DFT results

compound, symmetry, method, RI (long-wavelength limit), electronic part of the relative permittivity (εel), double refraction at long wavelengths, birefringence at 589 nm, threshold energy for direct absorption of 1 per micrometer [eV]
C36H30N4, P-1, r2SCAN+rVV10 shifted to the HSE06 gap, 2.20, 4.83, 0.768, 1.251, 1.06